Calculated properties

## SiC₂N₂O₆F₆ [No. 164]
BSE on r2SCAN results
N K-edge linear dichroism: 25.92 Mb
redshift of the first nitrogen K-edge peak from the conduction band onset by the Bethe-Salpeter equation: 8.3 eV